First-principles data

## CaAl2Se4 [Cccm]
r2SCAN meta-GGA results
unit cell volume: 711.7 Å³
number of formula units Z: 4

## orthorhombic NiOS$_2$Sr [Cmcm]
PET-OMat-S (machine-learned potential) results
remark: doubtful: it relaxed to a cell whose proportions differ from the given one's by over 8%
unit cell volume: 374.8 Å³
number of formula units Z: 4
volume per atom: 18.74 Å³

## cubic Lu$_2$Ni$_2$O$_7$ [Fd-3m]
PET-OMAD-S (machine-learned potential) results
cell volume (Z = 8): 897.3 Å³
volume per atom: 10.20 Å³

## rhombohedral CdHg$_2$Se$_5$Zn$_2$ [R3m]
r2SCAN meta-GGA results
unit cell volume (hexagonal axes): 797.2 Å³
number of formula units Z: 3
volume per atom: 26.57 Å³

## monoclinic Ca$_3$Ge$_2$O$_8$Pb [C2]
PBEsol0 results
unit cell volume (28 atoms): 395.6 Å³

## TaNbSe5 [P2/m]
DFT-LDA results
unit cell volume (Z = 2): 383.5 Å³

## scheelite-type NaTcO4 [I41/a]
rev-vdW-DF2 results
conventional cell volume (24 atoms): 333.1 Å³

## Ge5Sn [I-4m2]
r2SCAN meta-GGA results
cell volume (12 atoms): 297.4 Å³

## monoclinic Mo$_2$S$_3$Se [P2$_1$/m]
GFN1-xTB (tight binding) results
remark: doubtful: it relaxed to a cell whose proportions differ from the given one's by over 8%
unit cell volume: 222.2 Å³
number of atoms in the cell: 12
volume per atom: 18.51 Å³

## orthorhombic IrScTi [Pnma]
MACE-MPA-0 (machine-learned potential) results
volume of the unit cell: 218.5 Å³
number of formula units Z: 4
volume per atom: 18.21 Å³

## tetragonal Ge$_2$STe [P4/mmm]
DFT (PBE) results
unit cell volume: 95.22 Å³
number of formula units Z: 1

## trigonal Al$_4$AsP$_3$ [P3m1]
HSE06 hybrid DFT results
unit-cell volume: 168.3 Å³
number of formula units Z: 1

## hexagonal HfSiTi [P-62m]
DFT (PBE) results
cell volume (9 atoms): 155.5 Å³
volume per atom: 17.28 Å³

## rhombohedral S$_3$Se$_2$Zn$_5$ [R3m]
PBEsol+D3(BJ) results
unit cell volume (hexagonal axes): 595.3 Å³
number of atoms in the cell: 30

## cubic Cl$_6$CoCs$_2$ [Fm-3m]
r2SCAN+U results
unit cell volume: 1075 Å³
number of formula units Z: 4
volume per atom: 29.86 Å³

## trigonal HgIO$_6$Y [P312]
rVV10 results
unit cell volume (9 atoms): 128.1 Å³

## face-centered cubic Pt
rSCAN results
volume of the unit cell (4 atoms): 61.30 Å³

## monoclinic Cr$_2$GeTe$_3$ [P2$_1$/m]
r2SCAN+rVV10 results
unit cell volume: 607.7 Å³
number of formula units Z: 4
volume per atom: 25.32 Å³

## L12 Pt3Fe [Pm-3m]
DFT (PBEsol) results
remark: not the ground state
volume of the conventional unit cell: 57.35 Å³
number of atoms in the cell: 4

## tetragonal Ba$_2$CoCu$_2$O$_2$S$_2$ [I4/mmm]
r2SCAN meta-GGA results
volume of the unit cell: 310.7 Å³
number of atoms in the cell: 18

## C8H32Mg2N2O24 [P-1]
r2SCAN+rVV10 results
cell volume (Z = 1): 582.1 Å³

## monoclinic GdMo$_2$O$_8$Rb [C2/c]
PBE+U results
unit cell volume: 680.6 Å³
number of formula units Z: 4

## Cs4PbSnBi4 [I222]
HSE06 hybrid DFT results
volume of the unit cell (Z = 2): 1029 Å³
volume per atom: 51.46 Å³

## cubic CrFeNb$_2$ [Fm-3m]
r2SCAN meta-GGA results
conventional cell volume (16 atoms): 231.7 Å³